Simulation summary

DFT (r2SCAN) gives Ni₂RhPt₈ (space group P1̄, #2) an ωp of 3.88 eV, an rms electron group velocity at EF of 2.75 ×10⁵ m/s, a product of electrical resistivity ρ and carrier mean free path λ of 10.6 ×10⁻¹⁶ Ω m², a minimum unscreened plasma frequency of 3.56 eV, a maximum plasma frequency of 4.16 eV and a ρλ product along the best axis of 9.45 ×10⁻¹⁶ Ω m².

DFT (r2SCAN) predicts that La3CuAg2In3 (space group P-62m) has an ωp of 2.42 eV, an rms electron group velocity at EF of 2.94 ×10⁵ m/s, a product of electrical resistivity ρ and carrier mean free path λ of 27.1 ×10⁻¹⁶ Ω m², a minimum unscreened plasma frequency of 1.87 eV, a maximum plasma frequency of 3.26 eV and a ρλ product along the best axis of 14.9 ×10⁻¹⁶ Ω m².